Computed values

1. Mg5Pt5Zn6Al4 (I-4): r2SCAN meta-GGA magnetic moment per formula unit 0.00 μB
2. ThNI (P4/nmm, No. 129): r2SCAN+rVV10 magnetic moment per formula unit 0.00 μB
3. Ga3Ni9MgTb2B3 (R-3m, No. 166): r2SCAN meta-GGA (remark: 4f moments left out) magnetic moment per formula unit 0.00 μB
4. MoCuO4-III: mBEEF (remark: other calculations of this phase find no net moment) magnetic moment per formula unit 1.00 μB
5. Fe2KSe3 (Cmcm, No. 63): AM05 (remark: other calculations of this phase find no net moment) magnetic moment per formula unit 5.67 μB
6. TaPbS2 (P6_3/mmc, No. 194): r2SCAN meta-GGA magnetic moment per formula unit 0.00 μB
7. LaBaO2Br (I4_1/amd, No. 141): r2SCAN+D3 magnetic moment per formula unit 0.00 μB
8. CrIr2O6 (P42/mnm): r2SCAN+U magnetic moment per formula unit 0.00 μB
9. MnMgSi2O6 (C2, No. 5): r2SCAN+U magnetic moment per formula unit 0.00 μB
10. MnAl (P4/mmm, No. 123): DFT (PBE) (remark: not the ground state) magnetic moment per formula unit 0.00 μB
11. Zr2Co3Sn2 (R3m): r2SCAN meta-GGA magnetic moment per formula unit 0.00 μB
12. IrNaSi2 (Cmcm, No. 63): r2SCAN meta-GGA magnetic moment per formula unit 0.00 μB
13. EuB2O4 (Pbcn): r2SCAN meta-GGA (remark: the magnetic order is undecided) magnetic moment per formula unit 7.0 μB
14. IrRuNa4O6 (C2, No. 5): LAK (remark: another spin order may be lower) magnetic moment per formula unit 3.0 μB
15. Nb3MnSi2Sn2 (P-6m2): HSEsol (remark: another spin order may be lower) magnetic moment per formula unit 2.46 μB
16. Co3Fe2Ge (P-3m1, No. 164): WC magnetic moment per formula unit 9.91 μB
17. AlCoIrTi (Pmmm, No. 47): DFT-LDA magnetic moment per formula unit 0.45 μB
18. Sc3SbS (Pnma): r2SCAN+rVV10 (remark: the magnetic order is undecided) magnetic moment per formula unit 0.48 μB
19. Nb4CuLi3O8 (P6_3/mmc, No. 194): r2SCAN+rVV10 magnetic moment per formula unit 0.00 μB
20. AuPdF5 (P-1, No. 2): r2SCAN meta-GGA magnetic moment per formula unit 0.00 μB
21. Zr5N2 (R-3m, No. 166): r2SCAN meta-GGA magnetic moment per formula unit 1.13 μB
22. CaLaN2H (Pmn21): r2SCAN+rVV10 magnetic moment per formula unit 0.00 μB
23. OsAl6 (Cmcm): r2SCAN meta-GGA magnetic moment per formula unit 0.00 μB
24. YGe3N5 (P2_12_12_1, No. 19): r2SCAN meta-GGA magnetic moment per formula unit 0.00 μB
25. SnPtTa (F-43m, No. 216): r2SCAN meta-GGA magnetic moment per formula unit 0.84 μB
26. Cu2CdSnTe2Se2 (Fmm2): r2SCAN meta-GGA magnetic moment per formula unit 0.00 μB
27. MnMgSeS (Pmm2, No. 25): r2SCAN meta-GGA magnetic moment per formula unit 0.00 μB
28. Li3Mg2ZnAs3 (I-4m2): r2SCAN meta-GGA magnetic moment per formula unit 0.00 μB
29. LiMg2AlF8 (Cmm2): r2SCAN meta-GGA magnetic moment per formula unit 0.00 μB
30. ilmenite-type MgGeO3 (R-3, No. 148): HSE06+D3 magnetic moment per formula unit 0.00 μB
31. IrBi2O5 (Pc, No. 7): r2SCAN+rVV10 magnetic moment per formula unit 0.00 μB
32. Ga3Ni4Mn (R-3m, No. 166): DFT (PBEsol) magnetic moment per formula unit 4.07 μB